At the HSE06+SOC level, hole carriers in Ge3TeSe2 (space group P21/m) shows a maximum power factor divided by relaxation time at 300 K of 4.9 ×10¹⁰ W/(m K² s), a maximum power factor divided by relaxation time at 600 K of 9.7 ×10¹⁰ W/(m K² s) and a maximum power factor divided by relaxation time at 900 K of 14 ×10¹⁰ W/(m K² s).
According to HSE06+SOC, hole carriers in CuCdAlS3 (space group Cm) has a maximum power factor divided by relaxation time at 300 K of 14 ×10¹⁰ W/(m K² s), a maximum power factor divided by relaxation time at 600 K of 25 ×10¹⁰ W/(m K² s) and a maximum power factor divided by relaxation time at 900 K of 34 ×10¹⁰ W/(m K² s).
At the r²SCAN+SOC level, hole carriers in Mg2SnSiAs4 (space group I-4) shows a (PF/τ)_max (300 K, abs(S) ≥ 100 μV/K) of 12 ×10¹⁰ W/(m K² s).
According to r²SCAN+SOC, electrons in La2Ag2Ti3O10 (space group I4/mmm) has a (PF/τ)_max (300 K, abs(S) ≥ 100 μV/K) of 4.0 ×10¹⁰ W/(m K² s), a (PF/τ)_max (600 K, abs(S) ≥ 100 μV/K) of 8.0 ×10¹⁰ W/(m K² s) and a (PF/τ)_max (900 K, abs(S) ≥ 100 μV/K) of 25 ×10¹⁰ W/(m K² s).
According to r²SCAN+SOC, electrons in RuAsP (space group Pmn21) (remark: The undoped crystal's own electrons and holes change the coefficient by 10 μV/K or more up to 10¹⁸ per cm³ at 600 K and up to 10¹⁹ at 900 K, and the second set's often at heavier doping and lower temperature too. Those values, of which some even have their sign reversed, hang on the gap, and on giving electrons and holes the same relaxation time. r2SCAN usually makes a gap too narrow. HSE06 gives these bands a gap of 0.98 eV) has a maximum power factor divided by relaxation time at 300 K of 9.1 ×10¹⁰ W/(m K² s), a maximum power factor divided by relaxation time at 600 K of 27 ×10¹⁰ W/(m K² s) and a maximum power factor divided by relaxation time at 900 K of 59 ×10¹⁰ W/(m K² s).
According to r²SCAN+SOC, hole carriers in Ba3LaScS6 (space group R-3c) has a maximum power factor divided by relaxation time at 300 K of 9.6 ×10¹⁰ W/(m K² s), a maximum power factor divided by relaxation time at 600 K of 15 ×10¹⁰ W/(m K² s) and a maximum power factor divided by relaxation time at 900 K of 19 ×10¹⁰ W/(m K² s).
According to r²SCAN+SOC, holes in SnP4 (space group P21/c) (remark: The undoped crystal's own electrons and holes change the coefficient by 10 μV/K or more up to 10²⁰ per cm³ at 300 K, up to 10²⁰ at 600 K and up to 10²¹ at 900 K, and the second set's often at heavier doping and lower temperature too. Those values, of which some even have their sign reversed, hang on the overlap, and on giving electrons and holes the same relaxation time. r2SCAN can close a real gap. HSE06 gives these bands no gap) has a maximum power factor divided by relaxation time at 300 K of 5.7 ×10¹⁰ W/(m K² s), a maximum power factor divided by relaxation time at 600 K of 16 ×10¹⁰ W/(m K² s) and a maximum power factor divided by relaxation time at 900 K of 21 ×10¹⁰ W/(m K² s).
According to r²SCAN+SOC, n-type carriers in CsCl-type RuSi (space group Pm-3m) (remark: The undoped crystal's own electrons and holes change the coefficient by 10 μV/K or more up to 10²¹ per cm³ at 300 K, up to 10²¹ at 600 K and up to 10²¹ at 900 K, and the second set's often at heavier doping and lower temperature too. Those values hang on the overlap, and on giving electrons and holes the same relaxation time. HSE06 gives these bands no gap) has a maximum power factor divided by relaxation time at 300 K of 6.8 ×10¹⁰ W/(m K² s), a maximum power factor divided by relaxation time at 600 K of 9.0 ×10¹⁰ W/(m K² s) and a maximum power factor divided by relaxation time at 900 K of 6.8 ×10¹⁰ W/(m K² s).
At the r²SCAN+SOC level, hole carriers in natisite-type Na2TiGeO5 shows a maximum power factor divided by relaxation time at 300 K of 11 ×10¹⁰ W/(m K² s), a maximum power factor divided by relaxation time at 600 K of 19 ×10¹⁰ W/(m K² s) and a maximum power factor divided by relaxation time at 900 K of 23 ×10¹⁰ W/(m K² s).
According to r²SCAN+SOC, hole carriers in melilite-type Ba2MgSi2O7 (remark: The holes are so heavy that they may hop rather than move in bands, which the calculation assumes) has a maximum power factor divided by relaxation time at 300 K of 8.9 ×10¹⁰ W/(m K² s).
At the r²SCAN+SOC level, electrons in SbAsTeSe2 (space group R3m) (remark: The undoped crystal's own electrons and holes change the coefficient by 10 μV/K or more up to 10¹⁹ per cm³ at 600 K and up to 10¹⁹ at 900 K, and the second set's often at heavier doping and lower temperature too. Those values hang on the gap, and on giving electrons and holes the same relaxation time. r2SCAN usually makes a gap too narrow. HSE06 gives these bands a gap of 0.32 eV) shows a (PF/τ)_max (300 K, abs(S) ≥ 100 μV/K) of 1.7 ×10¹⁰ W/(m K² s).
At the HSE06+SOC level, hole carriers in CdZnSeS (space group P3m1) shows a (PF/τ)_max (300 K, abs(S) ≥ 100 μV/K) of 5.6 ×10¹⁰ W/(m K² s) and a (PF/τ)_max (600 K, abs(S) ≥ 100 μV/K) of 20 ×10¹⁰ W/(m K² s).